DFT-r2SCAN predicts that Au₅Ga₃Sr₂ in P4̄m2, No. 115 has a bare Drude plasma energy of 4.89 eV, an unscreened plasma energy (minimum over polarisation directions) of 2.50 eV, a lowest plasmon frequency of 8.39 eV, a negative of the ratio of the real to the imaginary part of the permittivity at 633 nm of 0.71, a solar absorptance αs (opaque) of 33 % and a visible light transmission (VLT) through a 10 nm film of 29 %.
DFT-r2SCAN gives C₂Sb₂Sc₃Zr in P3m1, No. 156 a bare Drude plasma energy of 4.34 eV, an unscreened plasma energy (minimum over polarisation directions) of 2.17 eV, a lowest plasmon frequency of 17.39 eV, a negative of the ratio of the real to the imaginary part of the permittivity at 633 nm of 0.11, a solar absorptance αs (opaque) of 44 % and a visible light transmission (VLT) through a 10 nm film of 35 %.
DFT-r2SCAN gives Au₄CaMgZn₂ in R3̄m, No. 166 a bare Drude plasma energy of 6.59 eV, an unscreened plasma energy (minimum over polarisation directions) of 4.88 eV, a lowest plasmon frequency of 10.66 eV, a negative of the ratio of the real to the imaginary part of the permittivity at 633 nm of 1.8, a solar absorptance αs (opaque) of 22 % and a visible light transmission (VLT) through a 10 nm film of 36 %.
DFT-r2SCAN gives AlAu₆Zr in C2/m, No. 12 a bare Drude plasma energy of 4.02 eV, an unscreened plasma energy (minimum over polarisation directions) of 3.22 eV, a lowest plasmon frequency of 11.48 eV, a negative of the ratio of the real to the imaginary part of the permittivity at 633 nm of 0.29, a solar absorptance αs (opaque) of 38 % and a visible light transmission (VLT) through a 10 nm film of 21 %.
DFT-r2SCAN gives CoNdSi₂ in Cmcm, No. 63 a bare Drude plasma energy of 4.41 eV, an unscreened plasma energy (minimum over polarisation directions) of 2.66 eV, a lowest plasmon frequency of 16.32 eV, a solar absorptance αs (opaque) of 48 %, a visible light transmission (VLT) through a 10 nm film of 35 % and a width of the energy range where the principal components of Re ε differ in sign of 0.00 eV.
DFT-r2SCAN gives Au₇Ca₂Ga in P4̄m2, No. 115 a bare Drude plasma energy of 4.55 eV, an unscreened plasma energy (minimum over polarisation directions) of 4.46 eV, a lowest plasmon frequency of 9.84 eV, a negative of the ratio of the real to the imaginary part of the permittivity at 633 nm of 0.95, a solar absorptance αs (opaque) of 33 % and a visible light transmission (VLT) through a 10 nm film of 42 %.
DFT-r2SCAN predicts that Fe₃MgMn₃P₄ in P6̄m2, No. 187 has a bare Drude plasma energy of 2.09 eV, an unscreened plasma energy (minimum over polarisation directions) of 1.88 eV, a lowest plasmon frequency of 21.06 eV, a solar absorptance αs (opaque) of 48 %, a visible light transmission (VLT) through a 10 nm film of 21 % and a width of the energy range where the principal components of Re ε differ in sign of 0.00 eV.
DFT-r2SCAN gives In₇Pd₂Sc in I4/mmm, No. 139 a bare Drude plasma energy of 5.12 eV, an unscreened plasma energy (minimum over polarisation directions) of 4.09 eV, a lowest plasmon frequency of 12.01 eV, a negative of the ratio of the real to the imaginary part of the permittivity at 633 nm of 0.37, a solar absorptance αs (opaque) of 33 % and a visible light transmission (VLT) through a 10 nm film of 16 %.
DFT-r2SCAN gives AlCu₄Ga₃Sc₂ in P4̄m2, No. 115 a bare Drude plasma energy of 5.93 eV, an unscreened plasma energy (minimum over polarisation directions) of 5.58 eV, a lowest plasmon frequency of 14.37 eV, a negative of the ratio of the real to the imaginary part of the permittivity at 633 nm of 0.36, a solar absorptance αs (opaque) of 36 % and a visible light transmission (VLT) through a 10 nm film of 37 %.
r2SCAN+rVV10 predicts that SnGeTe3 in P-31m has a bare Drude plasma energy of 2.52 eV, a lowest plasmon frequency of 16.30 eV, a solar absorptance αs (opaque) of 61 %, a visible light transmission (VLT) through a 10 nm film of 36 %, a width of the energy range where the principal components of Re ε differ in sign of 0.00 eV and an average interband dielectric loss factor ε″ over the 800–2500 nm band of 7.3.
DFT-r2SCAN predicts that CuEr₂Ge₆ in Amm2, No. 38 has a bare Drude plasma energy of 4.02 eV, an unscreened plasma energy (minimum over polarisation directions) of 2.95 eV, a lowest plasmon frequency of 16.23 eV, a negative of the ratio of the real to the imaginary part of the permittivity at 633 nm of 0.22, a solar absorptance αs (opaque) of 35 % and a visible light transmission (VLT) through a 10 nm film of 20 %.
DFT-r2SCAN predicts that Ge₂LaY in Amm2, No. 38 has a bare Drude plasma energy of 3.19 eV, an unscreened plasma energy (minimum over polarisation directions) of 1.86 eV, a lowest plasmon frequency of 14.01 eV, a solar absorptance αs (opaque) of 52 %, a visible light transmission (VLT) through a 10 nm film of 28 % and a width of the energy range where the principal components of Re ε differ in sign of 0.05 eV.
DFT-r2SCAN gives PdPt₃Zn₇ in Cmcm, No. 63 a bare Drude plasma energy of 5.03 eV, an unscreened plasma energy (minimum over polarisation directions) of 4.73 eV, a lowest plasmon frequency of 12.19 eV, a negative of the ratio of the real to the imaginary part of the permittivity at 633 nm of 0.60, a solar absorptance αs (opaque) of 34 % and a visible light transmission (VLT) through a 10 nm film of 36 %.
DFT-r2SCAN predicts that Ba2PdAu2 in C2/m has a bare Drude plasma energy of 2.88 eV, an unscreened plasma energy (minimum over polarisation directions) of 2.43 eV, a lowest plasmon frequency of 7.55 eV, a negative of the ratio of the real to the imaginary part of the permittivity at 633 nm of 0.01, a solar absorptance αs (opaque) of 54 % and a visible light transmission (VLT) through a 10 nm film of 44 %.
DFT-r2SCAN predicts that Rh₂Sc₃Si₄ in C2/m, No. 12 has a bare Drude plasma energy of 2.95 eV, an unscreened plasma energy (minimum over polarisation directions) of 1.89 eV, a lowest plasmon frequency of 17.96 eV, a solar absorptance αs (opaque) of 46 %, a visible light transmission (VLT) through a 10 nm film of 25 % and a width of the energy range where the principal components of Re ε differ in sign of 0.00 eV.
DFT-r2SCAN gives BaScMgSn2 in I-4m2 a bare Drude plasma energy of 2.34 eV, an unscreened plasma energy (minimum over polarisation directions) of 1.77 eV, a lowest plasmon frequency of 11.34 eV, a solar absorptance αs (opaque) of 55 %, a visible light transmission (VLT) through a 10 nm film of 32 % and a width of the energy range where the principal components of Re ε differ in sign of 0.01 eV.